* Ti5Ga3 [I4/mcm]: DFT (PBEsol) cell volume V 503.6 Å³, number of atoms in the cell 32
* bcc Ta: EAM (force field) cell volume V 36.07 Å³, number of atoms in the cell 2, volume per atom 18.03 Å³
* sodium copper manganese selenide NaCuMnSe2 [Cm, monoclinic]: MACE-MPA-0 (machine-learned potential) cell volume V (10 atoms) 214.7 Å³
* YbHBr [P4/nmm]: DFT (PBEsol) cell volume V (Z = 2) 111.7 Å³
* Na2Mg(CO3)2 [R-3, rhombohedral]: PBEsol, at 300 K with vibrations, on the crystal relaxed again in that cell volume V (hexagonal axes) 355.4 Å³, number of atoms in the cell 33
* hexagonal Sc3In [P6_3/mmc, hexagonal]: SCAN cell volume V (8 atoms) 183.2 Å³
* cadmium arsenide Cd3As2 [I4_1/acd, tetragonal]: PBE+D3 cell volume V 4091 Å³, number of formula units Z 32
* ScGaN2 [P3m1]: AM05 cell volume V (4 atoms) 51.64 Å³
* Ti2NiAl8 intermetallic [P4/mmm, tetragonal]: EAM (force field) cell volume V (11 atoms) 189.2 Å³
* CaLaMgAl [F-43m]: r2SCAN meta-GGA cell volume V 456.3 Å³, number of atoms in the cell 16
* manganese platinum nickel nitride MnPtNi2N [P4/mmm, tetragonal]: DFT-LDA cell volume V 52.79 Å³, number of atoms in the cell 5
* La2Cu2Al3Ga3 intermetallic [C2, monoclinic]: DFT-LDA cell volume V 366.7 Å³, number of atoms in the cell 20
* potassium thallium scandium bromide K2TlScBr6 [R3, rhombohedral]: r²SCAN+rVV10 cell volume V (hexagonal axes, Z = 3) 1058 Å³
* IrRh3 intermetallic [Cmmm, orthorhombic]: r²SCAN+SOC cell volume V 110.8 Å³, number of formula units Z 2
* hafnium titanium oxide HfTi3O8 [Cm, monoclinic]: DFT (PBEsol) cell volume V (24 atoms) 299.3 Å³
* Sr3Ni2Zn4 intermetallic [C2/m, monoclinic]: r2SCAN meta-GGA cell volume V (Z = 2) 412.4 Å³
* face-centered cubic Mg: r2SCAN meta-GGA cell volume V 90.23 Å³, number of atoms in the cell 4, volume per atom 22.56 Å³
* calcium silver gold antimonide Ca2AgAu4Sb3 [P-4m2, tetragonal]: HSE06 hybrid DFT cell volume V 238.8 Å³, number of atoms in the cell 10
* ZrPtGe2 [Pmn21]: DFT (PBEsol) cell volume V 138.9 Å³, number of atoms in the cell 8, volume per atom 17.37 Å³
* molybdenum manganese silicide MoMnSi [Amm2, orthorhombic]: r2SCAN meta-GGA cell volume V 305.8 Å³, number of formula units Z 8, volume per atom 12.74 Å³
* Si2CSn [Fmm2, orthorhombic]: r2SCAN meta-GGA cell volume V (16 atoms) 298.7 Å³
* indium gallium aluminum phosphide InGaAl2P4 [I-4, tetragonal]: DFT (PBEsol) cell volume V 343.6 Å³, number of atoms in the cell 16
* CaMg2Bi2 intermetallic [P-3m1, trigonal]: r2SCAN meta-GGA cell volume V 150.1 Å³, number of atoms in the cell 5, volume per atom 30.02 Å³
* Hf2Fe2Ir4CoNi3Ga4 [Fmm2, orthorhombic]: DFT (PBEsol) cell volume V (64 atoms) 857.7 Å³